Simulation summary

Zn<sub>3</sub>ZrY (Cmcm) by r2SCAN -> energy above hull 49 meV/atom, cohesive energy 3.20 eV/atom, states at Fermi level 0.77 per eV per atom, unenhanced Sommerfeld coefficient 9.00 mJ/(mol K²), density 6.43 g/cm³
BaAgAuGe2 (I-4m2) by r2SCAN -> energy above hull 26 meV/atom, cohesive energy 3.67 eV/atom, states at Fermi level 0.34 per eV per atom, unenhanced Sommerfeld coefficient 4.05 mJ/(mol K²), density 8.54 g/cm³, formation energy with spin-orbit coupling -0.451 eV/atom
CuAgIn (Ima2) by r2SCAN -> energy above hull 67 meV/atom, cohesive energy 3.04 eV/atom, states at Fermi level 0.19 per eV per atom, unenhanced Sommerfeld coefficient 1.38 mJ/(mol K²), density 9.22 g/cm³
Al<sub>12</sub>Mg<sub>16</sub>Y (R3m) by r2SCAN -> energy above hull 12 meV/atom, cohesive energy 2.64 eV/atom, states at Fermi level 0.29 per eV per atom, unenhanced Sommerfeld coefficient 19.4 mJ/(mol K²), density 2.30 g/cm³
Al<sub>2</sub>Zn<sub>6</sub>Ag (C2/m) by r2SCAN -> energy above hull 45 meV/atom, cohesive energy 2.07 eV/atom, states at Fermi level 0.21 per eV per atom, unenhanced Sommerfeld coefficient 4.32 mJ/(mol K²), density 6.36 g/cm³
AgZrY<sub>2</sub> (P4/mmm) by r2SCAN -> energy above hull 82 meV/atom, cohesive energy 4.28 eV/atom, states at Fermi level 0.79 per eV per atom, unenhanced Sommerfeld coefficient 7.48 mJ/(mol K²), density 6.10 g/cm³
TaYN<sub>2</sub> (R-3m) by r2SCAN -> energy above hull 110 meV/atom, cohesive energy 6.96 eV/atom, states at Fermi level 0.32 per eV per atom, unenhanced Sommerfeld coefficient 3.04 mJ/(mol K²), density 10.17 g/cm³, formation energy with spin-orbit coupling -1.544 eV/atom
IrNi<sub>6</sub>Mo<sub>2</sub> (Fmmm) by r2SCAN -> energy above hull 109 meV/atom, cohesive energy 5.14 eV/atom, states at Fermi level 0.96 per eV per atom, unenhanced Sommerfeld coefficient 20.34 mJ/(mol K²), density 11.32 g/cm³, formation energy with spin-orbit coupling 0.005 eV/atom